First-principles data

crystal, space group, theory, result
CdSe2Zn, "R-3m, no. 166", PET-OMAD-S (machine-learned potential), unit cell volume (hexagonal axes) 243.1 Å³; number of atoms in the cell 12
vacancy-ordered double perovskite cesium hexabromopalladate(IV), "Fm-3m, no. 225", PET-MAD-S 1.6+D3(BJ) (machine-learned potential), unit cell volume (36 atoms) 1186 Å³
InNbO6Sr2, "Fm-3m, no. 225", r2SCAN, unit cell volume 546.2 Å³; number of formula units Z 4
AlCu7, "Fm-3m, no. 225", PET-OMat-S (machine-learned potential), unit cell volume 387.6 Å³; number of formula units Z 4; volume per atom 12.11 Å³
AuHf2Pd3, "P4mm, no. 99", r2SCAN, unit cell volume (6 atoms) 103.1 Å³
CrMg2O8W, "Amm2, no. 38", PBEsol, unit cell volume 304.0 Å³; number of atoms in the cell 24
CHf3N3Ti, "P4mm, no. 99", PET-OMAD-S (machine-learned potential), unit cell volume (8 atoms) 89.22 Å³
Pd2AuIn4, C2/m, HISS, unit cell volume 301.6 Å³; number of formula units Z 2